## palladium platinum arsenide PdPt3As (No. 63)
r2SCAN results
unscreened plasma frequency: 5.29 eV
rms electron group velocity at EF: 6.06 ×10⁵ m/s
ρλ: 11.4 ×10⁻¹⁶ Ω m²
lowest plasma frequency ωp: 4.95 eV
largest principal value of ωp: 5.89 eV
ρλ product along the best axis: 9.96 ×10⁻¹⁶ Ω m²

## (H3O)VF6 (P-1)
r²SCAN with spin–orbit coupling results
valence-band spin splitting: 0.00 meV
linear-in-k valence-band spin-splitting parameter: 0.00 eV Å
conduction-band spin splitting: 0.00 meV
k-linear conduction-band spin-splitting coefficient: 0.00 eV Å